First-principles data

Lu4S3 in R-3m was studied in r2SCAN+rVV10, where its unit cell volume (hexagonal axes) equals 441.4 Å³, its number of atoms in the cell equals 21 and its volume per atom equals 21.02 Å³.
vacancy-ordered double perovskite Cs2MoCl6 in Fm-3m was studied in r²SCAN, where its unit cell volume equals 1109 Å³ and its number of atoms in the cell equals 36.
Hg4SSe3 in P3m1 was studied in GGA-PBEsol, where its cell volume V equals 223.7 Å³, its number of formula units Z equals 1 and its volume per atom equals 27.96 Å³.
O3PdZn in R-3 was studied in r2SCAN+rVV10, where its cell volume (hexagonal axes) equals 314.4 Å³ and its number of atoms in the cell equals 30.
CTaZr in P2/m was studied in HSE06, where its cell volume equals 92.42 Å³ and its number of atoms in the cell equals 6.
Within GGA-PBEsol, Ag2Sb2Se3Te in I4/mmm is found to have a unit cell volume of 379.7 Å³ and a number of atoms in the cell of 16.
Ga4N in Pm-3m was studied in GGA-PBE, where its conventional cell volume equals 83.55 Å³, its number of formula units Z equals 1 and its volume per atom equals 16.71 Å³.
Within r²SCAN, B2Ba2CaSe6 in C2/m is found to have a conventional cell volume of 610.1 Å³ and a number of formula units Z of 2.
Within LDA, Al3NbNiRh in I4/mmm is found to have a conventional cell volume of 325.4 Å³ and a number of formula units Z of 4.
Within MS2, HfZrO4 in P-4m2 is found to have a cell volume V (6 atoms) of 66.44 Å³.
CdCsNaTe2 in I-4m2 was studied in BLYP, where its volume of the unit cell equals 406.4 Å³ and its number of formula units Z equals 2.
Ag in C2/m was studied in GGA-PBE, where its unit cell volume (2 atoms) equals 35.65 Å³.
rock salt NTi in Fm-3m was studied in SCAN, where its volume of the unit cell equals 75.93 Å³ and its number of formula units Z equals 4.
Within r²SCAN, Au2SrTe2 in I4/mmm is found to have a cell volume of 271.1 Å³, a number of formula units Z of 2 and a volume per atom of 27.11 Å³.
Cs3La3PuO8 in R-3m was studied in r2SCAN+U, where its volume of the conventional unit cell (hexagonal axes) equals 992.7 Å³ and its number of formula units Z equals 3.
Ge3SSnTe3 in Pm was studied in SG4, where its unit cell volume (8 atoms) equals 204.7 Å³ and its volume per atom equals 25.59 Å³.
Within rVV10, TiNbSe4 in P-3m1 is found to have a cell volume V of 135.5 Å³ and a number of formula units Z of 1.
CGe2Pt3Zr3 in I-4m2 was studied in LDA, where its cell volume V (Z = 2) equals 323.9 Å³.
B2Hf3N in P-3m1 was studied in GGA-PBEsol, where its unit cell volume equals 76.96 Å³ and its number of formula units Z equals 1.
Li4S3Se3Zr2 in Cm was studied in PET-OMat-S+D3(BJ) (machine-learned potential), where its conventional cell volume (24 atoms) equals 478.8 Å³.
F2Hg in Fm-3m was studied in optB86b-vdW, where its conventional cell volume equals 174.0 Å³, its number of atoms in the cell equals 12 and its volume per atom equals 14.50 Å³.
Within GGA-PBEsol, Au2InSnSr in Imm2 is found to have a unit-cell volume of 242.7 Å³ and a number of atoms in the cell of 10.
Ba2CeN6Ti2Y in P-1 was studied in r²SCAN, where its cell volume (24 atoms) equals 406.8 Å³.
Within r2SCAN+rVV10, Ge2Te3 in R-3 is found to have a unit cell volume (hexagonal axes, Z = 24) of 4070 Å³.